DFT results

r2SCAN+U gives BaMnO$_{7}$P$_{2}$ (space group P2$_{1}$/c, monoclinic) a cell volume per atom of 14.1 Å^3/atom.

MS0 gives AlLuNb$_{2}$O$_{8}$ (space group Cm, monoclinic) a cell volume per atom of 13.3 Å^3/atom.

r2SCAN gives Ba2 O6 Pa1 Pd1 (space group P4/mmm) a cell volume per atom of 15.6 Å^3/atom.

r2SCAN+rVV10 gives C$_{6}$Cl$_{2}$N$_{2}$S$_{2}$Se$_{2}$ (space group P2$_{1}$/c, monoclinic) a cell volume per atom of 16.3 Å^3/atom.